Simulation summary

Within r2SCAN+rVV10, Cs2TlAcBr6 [P21/c] is found to have a unit cell volume (20 atoms) of 841.8 Å³ and a volume per atom of 42.09 Å³.
Within PET-OMAD-S (machine-learned potential), Ir1 Pt2 [P-3m1] is found to have a cell volume (Z = 1) of 44.07 Å³.
Within SevenNet-0+D3(BJ) (machine-learned potential), Ge1 O6 Si2 [C222] is found to have a unit cell volume (18 atoms) of 264.5 Å³.
O24 Pb7 Pt1 Zr8 [P1] was studied in B3LYP, where its volume of the conventional unit cell (40 atoms) equals 590.0 Å³.
Hg1 Mg3 Te4 [P-43m] was studied in r2SCAN meta-GGA, where its volume of the conventional unit cell equals 273.4 Å³, its number of formula units Z equals 1 and its volume per atom equals 34.18 Å³.
RuNiSi4 [R-3m] was studied in DFT (PBEsol), where its volume of the conventional unit cell (hexagonal axes, 18 atoms) equals 250.3 Å³.
Within r2SCAN+rVV10, Cl2 Hg5 S4 [Cm] is found to have a unit-cell volume of 582.1 Å³ and a number of atoms in the cell of 22.
Within r2SCAN meta-GGA, Ca1 Nd3 Sc4 Te8 [P6<sub>3</sub>mc] is found to have a conventional cell volume (32 atoms) of 917.8 Å³.
CrB-type scandium monosilicide was studied in r2SCAN meta-GGA, where its volume of the unit cell equals 144.7 Å³ and its number of formula units Z equals 4.
Ag1 F4 Rh1 [Cmmm] was studied in optB88-vdW, where its cell volume (Z = 2) equals 175.4 Å³ and its volume per atom equals 14.61 Å³.
Ti3NbAl4 [Pm] was studied in r2SCAN meta-GGA, where its volume of the conventional unit cell equals 129.7 Å³ and its number of formula units Z equals 1.
Fe3 Ge2 [P-6m2] was studied in r2SCAN meta-GGA, where its unit-cell volume (5 atoms) equals 68.75 Å³.
Rh2OS2 [P21/c] was studied in r2SCAN+rVV10, where its conventional cell volume equals 273.6 Å³ and its number of atoms in the cell equals 20.
Within DFT (PBEsol), Be1 Na1 Sb1 [P-6m2] is found to have a cell volume of 69.77 Å³, a number of atoms in the cell of 3 and a volume per atom of 23.26 Å³.
As2 S1 Sc3 [Immm] was studied in DFT-LDA, where its cell volume V (Z = 2) equals 221.5 Å³.
Within PET-OMat-S+D3(BJ) (machine-learned potential), CsInBr3 [Imm2] is found to have a unit cell volume of 870.7 Å³, a number of atoms in the cell of 20 and a volume per atom of 43.53 Å³.
NbRh [P2/m] was studied in r2SCAN meta-GGA, where its cell volume V (6 atoms) equals 94.10 Å³ and its volume per atom equals 15.68 Å³.
Within Stillinger-Weber (force field), S2 Se3 Te1 Zn6 [C2] is found to have a unit cell volume (Z = 2) of 547.8 Å³.
Cr2SiMoC4 [P3m1] was studied in mBEEF, where its cell volume V (8 atoms) equals 91.80 Å³.
Ca2 In1 Pd2 Sn3 [Cm] was studied in r2SCAN meta-GGA, where its cell volume V (Z = 2) equals 368.6 Å³.
Hf3 S4 Zr5 [Cm] was studied in HSE06 hybrid DFT, where its conventional cell volume equals 473.8 Å³, its number of atoms in the cell equals 24 and its volume per atom equals 19.74 Å³.
Within TM, O1 Sc2 Y6 [Fm-3m] is found to have a unit cell volume (Z = 4) of 956.5 Å³.
Within DFT (PBEsol), C1 N2 Nd2 O2 [P-3m1] is found to have a cell volume of 104.7 Å³ and a number of formula units Z of 1.
C1 In2 S1 [P3m1] was studied in revTPSS, where its unit cell volume (4 atoms) equals 84.29 Å³.
Within r2SCAN+D3(BJ)-ATM, Br1 I1 La2 Pt2 [C2/m] is found to have a unit cell volume of 753.1 Å³ and a number of atoms in the cell of 24.
Within mBEEF, Al2 Ga1 In2 Sb5 [I-4m2] is found to have a unit-cell volume of 630.1 Å³ and a number of formula units Z of 2.
Hf2TiC2 [R-3m] was studied in optB88-vdW, where its conventional cell volume (hexagonal axes) equals 209.3 Å³, its number of atoms in the cell equals 15 and its volume per atom equals 13.95 Å³.
Cd1 F8 Sb2 [C2/m] was studied in optB86b-vdW, where its unit cell volume equals 346.7 Å³ and its number of atoms in the cell equals 22.
Within DFT (PBE), fcc elemental potassium is found to have a unit-cell volume of 293.7 Å³ and a number of atoms in the cell of 4.
Within r2SCAN meta-GGA, pentacopper silicide [P-62m] is found to have a conventional cell volume of 68.88 Å³ and a number of formula units Z of 1.
Br1 I1 Nb1 Se2 [P-1] was studied in MACE-MPA-0+D3(BJ) (machine-learned potential), where its unit cell volume (Z = 2) equals 265.2 Å³.
Within MACE-MPA-0+D3(BJ) (machine-learned potential), Li2SbTaO6 [R3] is found to have a unit cell volume (hexagonal axes, 30 atoms) of 335.5 Å³.